Formula & Space group & Functional & Cell volume V [Å³] & Number of atoms in the cell \\
\hline
BiNaSiO5 & Pnma & DFT-r2SCAN & 420.5 & 32 \\